First-principles data

formula & space group & system & functional & remark & result \\
\hline
β-gallium(III) oxide & - & Zn interstitial migration, q = +2 & hybrid DFT (HSE06) & - & migration energy along [0 1 0] 0.66 eV \\
4H-silicon carbide & - & Cr interstitial migration, q = 0 & CCSD(T) embedded in RPA+ & At the highest saddle the closed shell isn't the lowest electronic state; If the spin changes on the way, to 2 unpaired electrons, the barrier in r2SCAN in the smaller cell could be as low as 3.01 eV; If the spin changes on the way, to 4 unpaired electrons, the barrier in r2SCAN could be as low as 2.60 eV; If the spin changes on the way, to 4 unpaired electrons, the barrier in HSE06 could be as low as 2.50 eV; this method missed its lab check & migration barrier in the (0 0 1) plane 3.55 eV \\
rutile germania & - & Ar interstitial migration, q = 0 & hybrid DFT (HSE06) & - & migration energy along [0 0 1] 0.17 eV \\
InGaAs2 & P-4m2 & C migration by the interstitial mechanism, ordered zinc-blende, charge 0, unpaired electrons: 2 & hybrid DFT (HSE06) & The search reached its limit of time before it had tried every likely hop, so a lower path is likelier than usual; In r2SCAN, with 0 unpaired electrons, a form that isn't compact lies up to 0.2 eV below the one that the barrier counts from; In r2SCAN, at the highest saddle, a mostly filled level lies 0.22 eV above the host's conduction edge, so with that method's gap the defect may not hold this charge there; In HSE06 the form with 0 unpaired electrons is 0.08 eV lower, and its own barrier is 0.68 eV & migration barrier in the (0 0 1) plane 0.69 eV \\
diamond-cubic carbon & - & Ru interstitial migration, q = 0, unpaired electrons: 2 & RPA+ on r2SCAN's orbitals & If the spin changes on the way, to 0 unpaired electrons, the barrier in r2SCAN could be as low as 4.01 eV; If the spin changes on the way, to 0 unpaired electrons, the barrier in HSE06 could be as low as 3.85 eV; The program warned of lost_moment & migration energy for three-dimensional diffusion 4.32 eV \\
ordered zinc-blende SiGe & - & Zr interstitial migration, q = +1, unpaired electrons: 3 & RPA+ on HSE06's orbitals & If the spin changes on the way, to 1 unpaired electrons, the barrier in r2SCAN could be as low as 1.99 eV; If the spin changes on the way, to 1 unpaired electrons, the barrier in HSE06 could be as low as 2.05 eV & migration energy for three-dimensional diffusion 2.47 eV \\
wurtzite gallium(III) nitride & - & Pd interstitial migration, q = +2, unpaired electrons: 2 & DFT (r2SCAN) & If the spin changes on the way, to 0 unpaired electrons, the barrier in r2SCAN could be as low as 0.41 eV; If the spin changes on the way, to 0 unpaired electrons, the barrier in HSE06 could be as low as 0.44 eV & migration barrier in the (0 0 1) plane 0.62 eV; upper limit on E_mig for 3D diffusion 1.12 eV \\
Si & - & N migration by the vacancy mechanism, diamond-cubic, on Si's site, paired with a vacancy of Si, charge 0, unpaired electrons: 1 & DFT (r2SCAN) & The program warned of excitonic_instability at the lowest form or on the highest hop, so an electronic state may not be the lowest; this method missed its lab check & migration energy for three-dimensional diffusion 3.08 eV \\
MgCN2 & R-3m & Mg migration by the interstitial mechanism, charge: 2, path: the easiest & r2SCAN on a learned potential's paths & - & diffusion barrier 0.15 eV \\
bixbyite scandia & - & diffusion of Sc-site Ga via Sc vacancies, q = -3 & hybrid DFT (HSE06) & - & migration barrier in all three dimensions 2.29 eV; highest TS energy among impurity hops 1.74 eV \\
ZrO2 & - & As migration by the interstitial mechanism, monoclinic, charge -1 & RPA+ on r2SCAN's orbitals & this method missed its lab check & migration barrier in the (1 0 0) plane 1.86 eV \\
AlN & - & N migration by the vacancy mechanism, wurtzite, charge +3 & CCSD(T) embedded in RPA+ & not checked against measurements & barrier height for a single migration step of 3.11 Å (second-shortest distance) 3.05 eV \\